First-principles data

When Y2FeRhGa4 (Amm2) is calculated with r2SCAN, the bulk modulus is 102 GPa.
We ran r2SCAN on Cr₂Te₄O₁₁ (#4) and found that its bulk modulus is 59 GPa.
We ran r2SCAN+U on Y₅Mo₂O₁₂ (#31) and found that its bulk modulus is 161 GPa.